{"compound": "B19 MoIr", "space_group": "Pmma", "system": "+2% biaxial strain in the (001) plane", "method": "PBEsol", "d_max from Ir to its first coordination shell [Å]": 2.800, "strain perpendicular to the (001) plane [%]": -1.222}